First-principles data

With r²SCAN, we obtain for Mn2V (C2/m) (remark: doubtful) a ⟨d⟩ from the Mn site to its 8 NNs of 2.656 Å.